First-principles data

- Bi2Te4O11 (P21/c, no. 14), C dopant on an O site (CO), 4e site (0.24, 0.17, 0.39): r2SCAN with HSE06 band edges unpaired electrons (charge +4) 0.00, unpaired electrons (charge +3) 1, unpaired electrons (charge +2) 0.00, unpaired electrons (charge 0) 0.00, unpaired electrons (charge -1) 1, unpaired electrons (charge -2) 0.00
- TiSn7O16 (Immm), Sb on Sn's site, site 4j at 0.5 0 0.38: r2SCAN with HSE06 band edges (remark: further charges may be stable) unpaired electrons (charge +1) 0.00, unpaired electrons (charge 0) 1
- WSc6O12 (R-3, no. 148), interstitial W (W_i): r2SCAN with HSE06 band edges (remark: further charges may be stable) unpaired electrons (charge +6) 0.00, unpaired electrons (charge +4) 0.00, unpaired electrons (charge +3) 1, unpaired electrons (charge +2) 2, unpaired electrons (charge 0) 0.00
- CdBeSe2 (Pna21), Li on Be's site: r2SCAN with HSE06 band edges (remark: further charges may be stable) unpaired electrons (charge 0) 1, unpaired electrons (charge -1) 0.00
- CdHgMg2Se4 (I-42m, no. 121), Li dopant on a Hg site (LiHg): r2SCAN+rVV10 with HSE06 band edges (remark: further charges may be stable) unpaired electrons (charge 0) 1, unpaired electrons (charge -1) 0.00
- rutile hafnium oxide, interstitial Hf (Hf_i): r2SCAN with HSE06 band edges (remark: further charges may be stable) unpaired electrons (charge +4) 0.00, unpaired electrons (charge +3) 1, unpaired electrons (charge +2) 0.00, unpaired electrons (charge +1) 1, unpaired electrons (charge 0) 0.00, unpaired electrons (charge -1) 1
- WMg3O6 (R-3, no. 148), N dopant on an O site (NO), 18f lattice site located at 0.02, 0.19, 0.89: r2SCAN with HSE06 band edges (remark: further charges may be stable) unpaired electrons (charge +3) 0.00, unpaired electrons (charge +2) 1, unpaired electrons (charge +1) 0.00, unpaired electrons (charge -1) 0.00
- P2TeS6 (R3, no. 146), S-site vacancy (VS), on the 9b lattice site at 0, 0.68, 0.14: r2SCAN+rVV10 with HSE06 band edges (remark: From another starting structure this defect rearranged the whole cell, so a lower form exists, its energies are upper limits, and its levels may be wrong) unpaired electrons (charge +2) 0.00, unpaired electrons (charge 0) 0.00, unpaired electrons (charge -1) 1, unpaired electrons (charge -2) 0.00